DFT results

crystal & functional & remark & valence offset (film less substrate) [eV] \\
\hline
BeO(101̄0) on Si(100) & r2SCAN+rVV10 & this method missed its lab check & -4.07 \\